Calculated properties

1. Ag5RhY6 (space group No. 65): DFT-r2SCAN reflectance (450 nm) 34 %, reflectance (550 nm) 40 %, reflectance (633 nm) 50 %, reflectance (650 nm) 52 %
2. Ni3Ba (space group No. 194): DFT-r2SCAN reflectance (450 nm) 49 %, reflectance (550 nm) 54 %, reflectance (633 nm) 56 %, reflectance (650 nm) 56 %
3. Ir2Ce3B2N3 (space group No. 139): DFT-r2SCAN reflectance (450 nm) 39 %, reflectance (550 nm) 37 %, reflectance (633 nm) 38 %, reflectance (650 nm) 37 %
4. IrRhFeW (space group No. 119): DFT-r2SCAN reflectance (450 nm) 58 %, reflectance (550 nm) 60 %, reflectance (633 nm) 58 %, reflectance (650 nm) 58 %
5. Ru3Sc3SiAs2 (space group No. 189): DFT-r2SCAN reflectance (450 nm) 46 %, reflectance (550 nm) 46 %, reflectance (633 nm) 51 %, reflectance (650 nm) 51 %
6. Y4GeSe3 (space group No. 65): DFT-r2SCAN reflectance (450 nm) 27 %, reflectance (550 nm) 28 %, reflectance (633 nm) 25 %, reflectance (650 nm) 24 %
7. Bi4ZnMgSr2 (space group No. 119): r²SCAN+rVV10 reflectance (450 nm) 50 %, reflectance (550 nm) 37 %, reflectance (633 nm) 29 %, reflectance (650 nm) 27 %
8. Pt2PdPu (space group No. 123): DFT-r2SCAN reflectance (450 nm) 54 %, reflectance (550 nm) 56 %, reflectance (633 nm) 53 %, reflectance (650 nm) 52 %